Simulation summary

With r²SCAN+rVV10, we obtain for the Cu2GeTe3(010)/SrO2(001) interface (remark: this method failed a lab check: work of separation) a work of separation of 0.301 J/m².
With r²SCAN+rVV10, we obtain for the WC(10-11)/hexagonal Co(10-11) interface, lattice match 2 a work of separation of 4.63 J/m², a shortest distance across of 2.09 Å and a contact potential of -0.682 eV.